## YOCl (R-3m)
DFT (LDA) results
conventional cell volume (hexagonal axes, 18 atoms): 323.9 Å³
volume per atom: 18.00 Å³

## rhombohedral HgK4F6 (R-3c, No. 167)
DFT-r2SCAN results
unit cell volume (hexagonal axes): 1183 Å³
number of atoms in the cell: 66
volume per atom: 17.93 Å³

## rhombohedral C4Cl3CoO4Ge (R3, No. 146)
HSE06+D3 results
unit cell volume (hexagonal axes): 794.7 Å³
number of formula units Z: 3
volume per atom: 20.38 Å³

## monoclinic Sc3GaYN5 (Cm, No. 8)
PET-MAD-S 1.6 (machine-learned potential) results
volume of the unit cell (Z = 2): 236.3 Å³

## cubic TaGaBa2O6 (Fm-3m, No. 225)
DFT (LDA) results
cell volume V: 509.2 Å³
number of atoms in the cell: 40
volume per atom: 12.73 Å³

## SrBeH4 (I41/amd)
DFT-r2SCAN results
unit cell volume: 254.6 Å³
number of formula units Z: 4

## orthorhombic MnAs (Pnma, No. 62)
PET-OMat-S (machine-learned potential) results
conventional cell volume: 113.2 Å³
number of atoms in the cell: 8
volume per atom: 14.15 Å³

## monoclinic Ni2CoCrB4 (Pm, No. 6)
SevenNet-l3i5 (machine-learned potential) results
unit-cell volume (8 atoms): 65.68 Å³

## tetragonal TlNi5As (P4/mmm, No. 123)
DFT (LDA) results
cell volume (Z = 1): 87.51 Å³
volume per atom: 12.50 Å³

## orthorhombic AlGaZnO4 (Imma, No. 74)
MACE-MPA-0+D3(BJ) (machine-learned potential) results
unit cell volume: 282.8 Å³
number of formula units Z: 4

## orthorhombic SnGe (Imm2, No. 44)
DFT (LDA) results
volume of the conventional unit cell (20 atoms): 567.3 Å³
volume per atom: 28.36 Å³

## tetragonal PbNa2SiSe4 (I-42m, No. 121)
DFT-r2SCAN results
volume of the conventional unit cell (Z = 2): 492.2 Å³

## hexagonal SnAg3 (P63/mmc, No. 194)
DFT-r2SCAN results
unit cell volume: 150.8 Å³
number of formula units Z: 2

## tetragonal Al2InLi3Se6 (I-4, No. 82)
MACE-MPA-0 (machine-learned potential) results
unit cell volume (Z = 4): 1190 Å³

## InGa3SeS3 (P63/mmc)
DFT-HSE06 results
unit cell volume: 845.4 Å³
number of atoms in the cell: 32
volume per atom: 26.42 Å³

## triclinic Ag5Br2Cl5 (P-1, No. 2)
r2SCAN+rVV10 results
cell volume: 270.0 Å³
number of atoms in the cell: 12

## rhombohedral GaZn8Ni6 (R-3, No. 148)
DFT-r2SCAN results
unit-cell volume (hexagonal axes): 604.5 Å³
number of formula units Z: 3
volume per atom: 13.43 Å³

## Zn3Sc2N4 (P-3m1)
DFT-r2SCAN results
volume of the unit cell: 205.7 Å³
number of atoms in the cell: 18

## hexagonal Co6ZrGe4Si2 (P-6m2, No. 187)
PET-OMat-S (machine-learned potential) results
volume of the conventional unit cell (Z = 1): 167.0 Å³

## orthorhombic FeNb8 (Fmmm, No. 69)
DFT-r2SCAN results
cell volume (36 atoms): 615.4 Å³
volume per atom: 17.09 Å³

## orthorhombic Ti3ZrN4 (Cmmm, No. 65)
revPBE results
conventional cell volume: 336.1 Å³
number of atoms in the cell: 32
volume per atom: 10.50 Å³

## L21 InMnNi2
DFT-PBEsol results
unit cell volume: 211.4 Å³
number of formula units Z: 4

## hexagonal Ni3Ti3GeSi2 (P-62m, No. 189)
MACE-MPA-0 (machine-learned potential) results
unit cell volume: 121.7 Å³
number of formula units Z: 1

## monoclinic Al3In3AsP5 (Cm, No. 8)
PET-OMAD-S (machine-learned potential) results
volume of the conventional unit cell (24 atoms): 556.6 Å³

## orthorhombic CoFeHf (Imma, No. 74)
DFT-r2SCAN results
unit cell volume: 168.8 Å³
number of atoms in the cell: 12
volume per atom: 14.07 Å³

## Mn9Fe11Ge12 (Amm2)
DFT-r2SCAN results
cell volume V: 857.0 Å³
number of formula units Z: 2

## ZrSn3S4Se4 (P3m1)
rVV10 results
unit cell volume (12 atoms): 305.4 Å³

## rock-salt DyS
DFT-PBE results
unit cell volume: 168.2 Å³
number of atoms in the cell: 8

## orthorhombic VHfCsO5 (Pna21, No. 33)
DFT-r2SCAN results
volume of the unit cell (Z = 8): 1119 Å³

## rhombohedral GaP (R-3m, No. 166)
GFN1-xTB (tight binding) results
unit-cell volume (hexagonal axes, Z = 6): 282.6 Å³
volume per atom: 23.55 Å³

## trigonal Ga6N5As (P31m, No. 157)
GFN1-xTB (tight binding) results
cell volume V: 172.1 Å³
number of atoms in the cell: 12

## trigonal Mn3K6Br14 (P3, No. 143)
r2SCAN+U+rVV10 results
conventional cell volume (23 atoms): 760.8 Å³